Computed values

r²SCAN run on Sr3Pd6In2 (Im-3m) finished: volume-normalised absorption cross-section of a small spherical particle in water over 400–700 nm = 25 μm²/μm³, volume-normalised absorption cross-section of a small spherical particle in water over 700–1350 nm = 6.9 μm²/μm³
r²SCAN run on TiTaFeRu (#99) finished: volume-normalised absorption cross-section of a small spherical particle in water over 400–700 nm = 8.9 μm²/μm³, volume-normalised absorption cross-section of a small spherical particle in water over 700–1350 nm = 4.1 μm²/μm³
r²SCAN run on Hf2ReRh (#225) finished: volume-normalised absorption cross-section of a small spherical particle in water over 400–700 nm = 13 μm²/μm³, volume-normalised absorption cross-section of a small spherical particle in water over 700–1350 nm = 4.0 μm²/μm³
r²SCAN run on La2Ni4AgSn3 (#115) finished: volume-normalised absorption cross-section of a small spherical particle in water over 400–700 nm = 22 μm²/μm³, volume-normalised absorption cross-section of a small spherical particle in water over 700–1350 nm = 6.9 μm²/μm³
r²SCAN run on La4Ni2Sn5 (#12) finished: volume-normalised absorption cross-section of a small spherical particle in water over 400–700 nm = 14 μm²/μm³, volume-normalised absorption cross-section of a small spherical particle in water over 700–1350 nm = 5.0 μm²/μm³
r²SCAN run on Ag3Au2Ge (#74) finished: volume-normalised absorption cross-section of a small spherical particle in water over 400–700 nm = 19 μm²/μm³, volume-normalised absorption cross-section of a small spherical particle in water over 700–1350 nm = 4.2 μm²/μm³
r²SCAN run on ThMgSi2 (#141) finished: volume-normalised absorption cross-section of a small spherical particle in water over 400–700 nm = 14 μm²/μm³, volume-normalised absorption cross-section of a small spherical particle in water over 700–1350 nm = 5.0 μm²/μm³
r²SCAN run on NbZnGa2 (#119) finished: volume-normalised absorption cross-section of a small spherical particle in water over 400–700 nm = 8.4 μm²/μm³, volume-normalised absorption cross-section of a small spherical particle in water over 700–1350 nm = 5.9 μm²/μm³